First-principles data

According to DFT (r2SCAN), CrNp8S17 (C2/m) has a states at the Fermi level of 0.11 per eV per atom.
According to DFT (r2SCAN), Ca2CoRh2Ir2B4 (Fmmm) has a states at the Fermi level of 0.34 per eV per atom.
At the DFT (r2SCAN) level, V3S5 (P-1) shows a states at the Fermi level of 0.35 per eV per atom.
According to DFT (r2SCAN), orthorhombic ZrMoAl (Amm2) has a states at the Fermi level of 0.85 per eV per atom.
At the DFT (r2SCAN) level, α′-Ag$_{3}$In shows a states at the Fermi level of 0.29 per eV per atom.
At the DFT (r2SCAN) level, trigonal TiVGaN (P$\bar{3}$m1) shows a states at the Fermi level of 0.45 per eV per atom.
According to DFT (r2SCAN), rhombohedral Zr$_{2}$Ir$_{3}$Si (R$\bar{3}$m) has a states at the Fermi level of 0.48 per eV per atom.
According to DFT (r2SCAN), Y2CuGe4 (Amm2) has a states at the Fermi level of 0.27 per eV per atom.
At the DFT (r2SCAN) level, Y3AuZn3 (Imm2) shows a states at the Fermi level of 0.72 per eV per atom.
At the DFT (r2SCAN) level, tetragonal La$_{2}$Pt$_{4}$In$_{3}$Sn (P$\bar{4}$m2) shows a states at the Fermi level of 0.55 per eV per atom.
At the DFT (r2SCAN) level, orthorhombic La$_{4}$Ni$_{3}$Ge (Pmm2) shows a states at the Fermi level of 0.77 per eV per atom.
At the DFT (r2SCAN) level, Au13Al2 (P-1) shows a states at the Fermi level of 0.29 per eV per atom.